Computed values

ordered Hf0.5Zr0.5V3Ge2 (Amm2), biaxial ε_∥ = +2.4%, (001) plane
functional: r²SCAN
longest V bond length in the first coordination shell: 3.406 Å
lattice strain Δd/d_0 of the (001) planes: -1.516 %